[r2SCAN] rhombohedral Al3CoNb2 (R-3m): unit cell volume (hexagonal axes) = 267.1 Å³, number of formula units Z = 3
[r2SCAN] orthorhombic BeIrY (Pnma): unit cell volume (Z = 4) = 201.6 Å³, volume per atom = 16.80 Å³
[r2SCAN+rVV10] YPdAs (P4/nmm): cell volume V (6 atoms) = 116.9 Å³
[PET-OMAD-S (machine-learned potential)] HfZrPd2Cu2Al2 (P-4m2): volume of the unit cell = 123.7 Å³, number of formula units Z = 1
[HSE06] rhombohedral Ga4HgAs4S (R3m): volume of the conventional unit cell (hexagonal axes) = 701.7 Å³, number of atoms in the cell = 30
[r2SCAN] trigonal Nb2Ti3Sb (P3c1): unit-cell volume (Z = 4) = 429.1 Å³
[PBEsol+SOC] cubic CdPd (Pm-3m): unit-cell volume (Z = 1) = 33.28 Å³, volume per atom = 16.64 Å³
[PBEsol] Cs2AuBr (Fm-3m): conventional cell volume (Z = 4) = 601.7 Å³
[HSE06] triclinic V2Mg4CuO10 (P1): unit-cell volume (Z = 2) = 370.9 Å³
[r2SCAN] tetragonal neodymium oxide bromide (NdOBr) (P4/nmm): conventional cell volume (6 atoms) = 131.9 Å³
[HSE06] SiS2 (P42/nmc): cell volume (Z = 2) = 145.3 Å³
[PET-OMat-S (machine-learned potential)] monoclinic Hg2As3P (Pc): cell volume V = 334.7 Å³, number of atoms in the cell = 12
[PBEsol] tetragonal Be4ZnS2Se3 (I-4m2): unit cell volume = 335.8 Å³, number of formula units Z = 2, volume per atom = 16.79 Å³
[r2SCAN] Ni3VS4 (P-43m): cell volume (Z = 1) = 143.8 Å³
[HSE06] rhombohedral GaFe3Li4O8 (R-3m): unit cell volume (hexagonal axes, Z = 3) = 432.5 Å³, volume per atom = 9.010 Å³
[BEEF-vdW] BeZnTe2 (Cm): unit cell volume (8 atoms) = 212.0 Å³, volume per atom = 26.51 Å³
[PBE] monoclinic Ga3InN4 (Pm): cell volume = 102.1 Å³, number of formula units Z = 1
[r2SCAN] LiCa2NiN2 (Pmmm): unit cell volume = 90.78 Å³, number of formula units Z = 1
[r2SCAN+D4] LuBiS3 (R3c): volume of the unit cell (hexagonal axes, Z = 6) = 758.1 Å³, volume per atom = 25.27 Å³
[PET-MAD-S 1.6 (machine-learned potential)] monoclinic Rh4Nb4AsP3 (Pm): volume of the unit cell = 175.1 Å³, number of atoms in the cell = 12, volume per atom = 14.59 Å³
[r2SCAN] Sn3C (Imm2): cell volume = 418.4 Å³, number of formula units Z = 4
[PET-OMat-S (machine-learned potential)] cubic AlAgPtNi (F-43m): unit cell volume (Z = 4) = 232.5 Å³
[PBE] YPdScO4 (I4mm): unit cell volume (14 atoms) = 173.2 Å³, volume per atom = 12.37 Å³
[PET-OMAD-S+D3(BJ) (machine-learned potential)] SrCa2P2 (P-3m1): unit cell volume = 131.5 Å³, number of formula units Z = 1